## half-Heusler DyNiSb
RPBE results
remark: other calculations of this phase find no net moment
total spin moment per formula unit: 5.10 μB